First-principles data

Compound & Space group & Case & Theory & Result \\
\hline
PdGeF$_6$ (01$\bar{1}$2) & R$\bar{3}$ & outermost layer F, subsurface 2 F & r2SCAN & vertical relaxation of surface fluorine (negative towards the centre of the slab) -0.04 angstrom \\
LaZn$_2$ (110) & Imma & outermost layer Zn, subsurface La & r2SCAN & vertical relaxation of surface zinc (negative towards the centre of the slab) -0.31 angstrom \\
magnesium tantalate (MgTa$_2$O$_6$) & P4$_2$/mnm & (101) facet, outermost layer a half layer of Mg, subsurface O & r2SCAN & vertical relaxation of surface magnesium (negative towards the centre of the slab) -0.30 angstrom \\
La$_3$Ni$_2$Ge$_4$ (010) & C2/m & outermost layer La$_3$Ni$_2$Ge$_4$, subsurface La$_3$Ni$_2$Ge$_4$ & r2SCAN & vertical relaxation of surface nickel (negative towards the centre of the slab) -0.31 angstrom \\
tantalum nickel sulfide (Ta$_2$NiS$_5$) & Cmcm & (010) facet, outermost layer 2 S, subsurface 2 S and S & r2SCAN+rVV10 & vertical relaxation of surface sulfur (negative towards the centre of the slab) 0.02 angstrom \\
Ba2GeP2 & P21/c & (010) surface, ending in Ba over Ba and 2 P & r2SCAN+rVV10 & vertical relaxation of surface barium (negative towards the centre of the slab) -0.10 angstrom \\
titanium dibromide (TiBr$_2$) & P$\bar{3}$m1 & (01$\bar{1}$2) facet, outermost layer Br, subsurface Ti & r2SCAN+U+rVV10 & vertical relaxation of surface bromine (negative towards the centre of the slab) -0.02 angstrom \\
SrMo$_3$O$_6$(PO$_4$)$_2$ (10$\bar{1}$) & P2$_1$/m & outermost layer O, subsurface MoO$_3$ & r2SCAN+U & vertical relaxation of surface oxygen (negative towards the centre of the slab) 0.18 angstrom \\
ScPtGa2 & Cmcm & (010) surface, ending in Pt over 2 Ga & r2SCAN & vertical relaxation of surface platinum (negative towards the centre of the slab) -0.32 angstrom \\
SnV2O6 & P-31m & (10-11) surface, ending in O over O and V & r2SCAN & vertical relaxation of surface oxygen (negative towards the centre of the slab) -0.02 angstrom \\